Calculated properties

Crystal & Space group & Case & Theory & Remark & Result \\
\hline
3C-GaP & - & O$_{P}$-O$_{P}$ pair & DFT-HSE06 & the host may rearrange around O_P–O_P(0) & metastable transition level above valence band (+1/0) 0.36 eV; metastable transition level below conduction band (+1/0) 1.88 eV; metastable transition level above valence band (0/-1) 2.22 eV; metastable transition level below conduction band (0/-1) 0.02 eV \\
MgO & Fm-3m & Ga on Mg's site next to Sc on Mg's site & DFT-HSE06 & - & metastable transition level above valence band (+2/+1) 5.38 eV; metastable transition level below conduction band (+2/+1) 1.16 eV; metastable transition level above valence band (+1/0) 4.89 eV; metastable transition level below conduction band (+1/0) 1.65 eV \\
tetragonal GeO$_2$ & - & As$_{Ge}$-V$_{Ge}$ pair & DFT-HSE06 & As_Ge–v_Ge can rearrange into a lower defect & metastable transition level above valence band (-1/-2) 1.40 eV; metastable transition level below conduction band (-1/-2) 2.33 eV \\
monoclinic HfO2 & P21/c & Sn on Hf's site next to interstitial Li & DFT-HSE06 & - & metastable transition level above valence band (+1/0) 4.54 eV; metastable transition level below conduction band (+1/0) 1.15 eV; metastable transition level above valence band (0/-1) 4.02 eV; metastable transition level below conduction band (0/-1) 1.67 eV \\
α-Al$_2$O$_3$ & R$\bar{3}$c & C$_{Al}$-N$_{O}$ pair & DFT-HSE06 & C_Al–N_O(+4) has rearranged away from the named sites & metastable transition level above valence band (+4/+3) 1.86 eV; metastable transition level below conduction band (+4/+3) 6.25 eV \\
4H-SiC & P6$_3$mc & B$_{C}$-F$_{i}$ pair & DFT-r2SCAN & B_C–F_i(+4) may not be converged & metastable transition level above valence band (+4/+3) 0.34 eV \\
cuprite Cu$_2$O & - & Mg$_{Cu}$-Mg$_{Cu}$ pair & DFT-HSE06 & the host may rearrange around Mg_Cu–Mg_Cu(0) & metastable transition level above valence band (+1/0) 0.66 eV; metastable transition level below conduction band (+1/0) 1.37 eV \\
beta-Si3N4 & P63/m & P on Si's site next to a vacancy of N & DFT-HSE06 & P_Si–v_N can rearrange into a lower defect & metastable transition level above valence band (+2/+1) 2.00 eV; metastable transition level below conduction band (+2/+1) 3.78 eV; metastable transition level above valence band (+1/0) 1.48 eV; metastable transition level below conduction band (+1/0) 4.30 eV; metastable transition level above valence band (0/-1) 4.28 eV; metastable transition level below conduction band (0/-1) 1.49 eV \\
ordered Hf$_{0.5}$Zr$_{0.5}$O$_2$ & Pc & Sr$_{Hf}$-Ta$_{Hf}$ pair, an ordered alloy & DFT-r2SCAN & - & metastable transition level above valence band (0/-1) 0.26 eV; metastable transition level above valence band (-3/-4) 4.67 eV \\
InGaZnO4 & P2/m & vacancy of Zn next to interstitial H, an ordered alloy & DFT-HSE06 & - & metastable transition level above valence band (0/-1) 0.73 eV; metastable transition level below conduction band (0/-1) 2.25 eV \\
hexagonal GaN & - & Be$_{Ga}$-Be$_{Ga}$ pair & DFT-HSE06 & the host may rearrange around Be_Ga–Be_Ga(+1) & metastable transition level above valence band (+1/0) 0.66 eV; metastable transition level below conduction band (+1/0) 2.53 eV \\